AgHfSi2O7 (C2)
functional: r2SCAN
maximum phonon frequency: 1110 1/cm
maximum ω$_{LO}$(Γ): 1110 1/cm
DOS-weighted average phonon frequency ω$_{av}$: 441 1/cm
Θ$_D$ from the first moment of the phonon DOS: 847 K
maximum phonon gap: 115 1/cm
zero-point vibrational energy: 82.1 meV/atom

Sr$_2$BiGaS$_5$ (Cmc2$_1$, #36)
functional: r2SCAN+rVV10
maximum phonon frequency: 393 1/cm
maximum ω$_{LO}$(Γ): 393 1/cm
DOS-weighted average phonon frequency ω$_{av}$: 175 1/cm
Θ$_D$ from the first moment of the phonon DOS: 336 K
maximum phonon gap: 31 1/cm
zero-point vibrational energy: 32.6 meV/atom

zinc-blende magnesium sulfide
functional: r2SCAN
maximum phonon frequency: 433 1/cm
maximum ω$_{LO}$(Γ): 433 1/cm
DOS-weighted average phonon frequency ω$_{av}$: 249 1/cm
Θ$_D$ from the first moment of the phonon DOS: 479 K
maximum phonon gap: 22 1/cm
zero-point vibrational energy: 46.4 meV/atom
experiment: MgS (NaCl type, Fm-3m): zone-centre LO phonon 430 cm⁻¹

spinel Co3Se4 (Fd-3m)
functional: r2SCAN
maximum phonon frequency: 296 1/cm
DOS-weighted average phonon frequency ω$_{av}$: 197 1/cm
Θ$_D$ from the first moment of the phonon DOS: 377 K
maximum phonon gap: 0 1/cm
zero-point vibrational energy: 36.6 meV/atom
specific heat c$_v$ at 298 K: 0.327 J g⁻¹ K⁻¹

TlSn$_2$Cl$_5$ (I4/mcm, #140)
functional: r2SCAN+rVV10
maximum phonon frequency: 261 1/cm
maximum ω$_{LO}$(Γ): 259 1/cm
DOS-weighted average phonon frequency ω$_{av}$: 111 1/cm
Θ$_D$ from the first moment of the phonon DOS: 212 K
maximum phonon gap: 0 1/cm
zero-point vibrational energy: 20.6 meV/atom

Li$_2$CoCl$_4$ (P2/m, #10)
functional: r2SCAN+U
maximum phonon frequency: 363 1/cm
maximum ω$_{LO}$(Γ): 363 1/cm
DOS-weighted average phonon frequency ω$_{av}$: 186 1/cm
Θ$_D$ from the first moment of the phonon DOS: 357 K
maximum phonon gap: 0 1/cm
zero-point vibrational energy: 34.6 meV/atom

SrAu$_2$F$_8$ (I$\bar{4}$, #82)
functional: r2SCAN
maximum phonon frequency: 654 1/cm
maximum ω$_{LO}$(Γ): 641 1/cm
DOS-weighted average phonon frequency ω$_{av}$: 262 1/cm
Θ$_D$ from the first moment of the phonon DOS: 502 K
maximum phonon gap: 260 1/cm
zero-point vibrational energy: 48.7 meV/atom

Gd2S3 (Pnma)
functional: r2SCAN
maximum phonon frequency: 337 1/cm
DOS-weighted average phonon frequency ω$_{av}$: 181 1/cm
Θ$_D$ from the first moment of the phonon DOS: 347 K
maximum phonon gap: 0 1/cm
zero-point vibrational energy: 33.6 meV/atom
specific heat c$_v$ at 298 K: 0.282 J g⁻¹ K⁻¹

K$_2$Cd$_2$O$_3$ (P2$_1$/c, #14)
functional: r2SCAN
maximum phonon frequency: 587 1/cm
maximum ω$_{LO}$(Γ): 587 1/cm
DOS-weighted average phonon frequency ω$_{av}$: 211 1/cm
Θ$_D$ from the first moment of the phonon DOS: 405 K
maximum phonon gap: 31 1/cm
zero-point vibrational energy: 39.3 meV/atom

potassium beryllium oxalate (Pnma, #62)
functional: r2SCAN
maximum phonon frequency: 1784 1/cm
maximum ω$_{LO}$(Γ): 1784 1/cm
DOS-weighted average phonon frequency ω$_{av}$: 594 1/cm
Θ$_D$ from the first moment of the phonon DOS: 1140 K
maximum phonon gap: 304 1/cm
zero-point vibrational energy: 110.5 meV/atom

ErNbO4 (C2/c)
functional: r2SCAN
maximum phonon frequency: 846 1/cm
maximum ω$_{LO}$(Γ): 846 1/cm
DOS-weighted average phonon frequency ω$_{av}$: 366 1/cm
Θ$_D$ from the first moment of the phonon DOS: 702 K
maximum phonon gap: 30 1/cm
zero-point vibrational energy: 68.0 meV/atom

epsilon-cobalt (P4$_1$32, #213)
functional: r2SCAN
maximum phonon frequency: 328 1/cm
DOS-weighted average phonon frequency ω$_{av}$: 191 1/cm
Θ$_D$ from the first moment of the phonon DOS: 366 K
maximum phonon gap: 0 1/cm
zero-point vibrational energy: 35.5 meV/atom
specific heat c$_v$ at 298 K: 0.391 J g⁻¹ K⁻¹
experiment: Co (phase not stated): Debye temperature 445 K (low temperature limit)

AgGaSiS$_4$ (I$\bar{4}$, #82)
functional: r2SCAN
maximum phonon frequency: 553 1/cm
maximum ω$_{LO}$(Γ): 553 1/cm
DOS-weighted average phonon frequency ω$_{av}$: 242 1/cm
Θ$_D$ from the first moment of the phonon DOS: 465 K
maximum phonon gap: 52 1/cm
zero-point vibrational energy: 45.1 meV/atom

La$_3$Si$_6$N$_{11}$ (P4bm, #100)
functional: r2SCAN
maximum phonon frequency: 1163 1/cm
maximum ω$_{LO}$(Γ): 1163 1/cm
DOS-weighted average phonon frequency ω$_{av}$: 506 1/cm
Θ$_D$ from the first moment of the phonon DOS: 971 K
maximum phonon gap: 94 1/cm
zero-point vibrational energy: 94.2 meV/atom

Cd$_2$GeAs$_4$ (Pnma, #62)
functional: r2SCAN
maximum phonon frequency: 285 1/cm
DOS-weighted average phonon frequency ω$_{av}$: 148 1/cm
Θ$_D$ from the first moment of the phonon DOS: 284 K
maximum phonon gap: 30 1/cm
zero-point vibrational energy: 27.6 meV/atom
specific heat c$_v$ at 298 K: 0.277 J g⁻¹ K⁻¹

ordered In$_{0.5}$Al$_{0.5}$N (Pna2$_1$, #33)
functional: r2SCAN
maximum phonon frequency: 801 1/cm
maximum ω$_{LO}$(Γ): 801 1/cm
DOS-weighted average phonon frequency ω$_{av}$: 430 1/cm
Θ$_D$ from the first moment of the phonon DOS: 825 K
maximum phonon gap: 72 1/cm
zero-point vibrational energy: 80.0 meV/atom

potassium manganese fluoride (I4/mcm, #140)
functional: r2SCAN+U
maximum phonon frequency: 507 1/cm
DOS-weighted average phonon frequency ω$_{av}$: 203 1/cm
Θ$_D$ from the first moment of the phonon DOS: 390 K
maximum phonon gap: 30 1/cm
zero-point vibrational energy: 37.8 meV/atom
specific heat c$_v$ at 298 K: 0.748 J g⁻¹ K⁻¹
experiment: KMnF3 (cubic perovskite, Pm-3m): Debye temperature 408.7 K (298 K, from elastic constants, from room-temperature elastic constants, Hill average, ultrasonic pulse)

strontium lutetium oxide (Cmcm, #63)
functional: r2SCAN
maximum phonon frequency: 627 1/cm
maximum ω$_{LO}$(Γ): 627 1/cm
DOS-weighted average phonon frequency ω$_{av}$: 284 1/cm
Θ$_D$ from the first moment of the phonon DOS: 545 K
maximum phonon gap: 8 1/cm
zero-point vibrational energy: 52.9 meV/atom

CoNbO$_4$ (C2/m, #12)
functional: r2SCAN+U
maximum phonon frequency: 1009 1/cm
maximum ω$_{LO}$(Γ): 1009 1/cm
DOS-weighted average phonon frequency ω$_{av}$: 430 1/cm
Θ$_D$ from the first moment of the phonon DOS: 824 K
maximum phonon gap: 13 1/cm
zero-point vibrational energy: 79.9 meV/atom

Sr$_3$Ge$_2$B$_6$O$_{16}$ (P$\bar{1}$, #2)
functional: r2SCAN
maximum phonon frequency: 1444 1/cm
maximum ω$_{LO}$(Γ): 1432 1/cm
DOS-weighted average phonon frequency ω$_{av}$: 545 1/cm
Θ$_D$ from the first moment of the phonon DOS: 1045 K
maximum phonon gap: 121 1/cm
zero-point vibrational energy: 101.3 meV/atom

zirconium tin carbide MAX phase
functional: r2SCAN
maximum phonon frequency: 565 1/cm
DOS-weighted average phonon frequency ω$_{av}$: 256 1/cm
Θ$_D$ from the first moment of the phonon DOS: 490 K
maximum phonon gap: 237 1/cm
zero-point vibrational energy: 47.5 meV/atom
specific heat c$_v$ at 298 K: 0.273 J g⁻¹ K⁻¹

C$_{12}$H$_8$MnN$_{10}$ (P$\bar{1}$, #2)
functional: r2SCAN+rVV10
maximum phonon frequency: 3200 1/cm
DOS-weighted average phonon frequency ω$_{av}$: 959 1/cm
Θ$_D$ from the first moment of the phonon DOS: 1839 K
maximum phonon gap: 871 1/cm
zero-point vibrational energy: 178.3 meV/atom
specific heat c$_v$ at 298 K: 1.01 J g⁻¹ K⁻¹

Ca$_3$MgSn$_2$ (Ibam, #72)
functional: r2SCAN
maximum phonon frequency: 257 1/cm
DOS-weighted average phonon frequency ω$_{av}$: 136 1/cm
Θ$_D$ from the first moment of the phonon DOS: 260 K
maximum phonon gap: 0 1/cm
zero-point vibrational energy: 25.3 meV/atom
specific heat c$_v$ at 298 K: 0.376 J g⁻¹ K⁻¹